First-principles data

According to DFT-PBEsol, Ti2NbV2Fe (No. 12) has a unit cell volume (Z = 2) of 175.8 Å³.

According to DFT-PBEsol, In4AsSb3 (R3m) has a cell volume V (hexagonal axes, 24 atoms) of 791.9 Å³.